Simulation summary

compound & space group & system & functional & remark & result \\
\hline
barytocalcite barium calcium carbonate & - & for T = 300 K & r²SCAN & - & frequency below which heat is carried in 100 nm grains (50%) 51 cm-1; frequency below which heat is carried in 100 nm grains (90%) 226 cm-1 \\
AlGaIn2N4 & P-42m & ε_biax = -1% in the (001) plane & MS-B86bl & - & energy relative to the unstrained cell 1.913 meV/atom; mean in-plane stress, positive in tension -1.981 GPa \\
Ga4BaO7 & C2/c & temperature: 300 & r²SCAN & - & lattice thermal conductivity along c at 300 K by the Boltzmann equation in r2SCAN 6.18 W/(m K) \\
Ca2RaO3 & P-3m1 & - & HSE06 & - & computed least direct gap 3.87 eV; computed band gap with spin-orbit coupling 3.65 eV \\
InCuHo & P-62m & - & r²SCAN & - & rms displacement along one axis at 298 K (Ho) 0.086 Å; rms displacement along one axis at 298 K (Cu) 0.097 Å; rms displacement along one axis at 298 K (In) 0.087 Å \\
SrScIrO6 & P312 & at 600 K & r²SCAN & metallic, and in good metals electrons carry most of the heat; the lattice part leaves out scattering by electrons, so may be too high & lattice thermal conductivity (a) 1.8 W/(m K); lattice thermal conductivity (b) 1.8 W/(m K); lattice thermal conductivity (c) 1.3 W/(m K) \\
MgAl2O4 & R3m & - & HSEsol & doubtful & hole mass (harmonic mean over directions) 2.064 m_e \\
Heusler AlHfNi2 & Fm-3m & - & r²SCAN & - & shear modulus 50 GPa; Young's modulus 136 GPa \\